DFT results

Rh2O3(II)-type Fe2O3 (space group Pbcn) by r2SCAN+U => volume of the conventional unit cell (20 atoms) 197.2 Å³, volume per atom 9.860 Å³
NiPdPt2 (space group P4/mmm) by DFT (r2SCAN) => volume of the conventional unit cell (4 atoms) 56.52 Å³
CuMoSe4 (space group P-1) by HISS => volume of the conventional unit cell (Z = 2) 247.6 Å³
HgAlO2 (space group R-3m) by PET-OMAD-S (machine-learned potential) => volume of the conventional unit cell (hexagonal axes) 137.3 Å³, number of atoms in the cell 12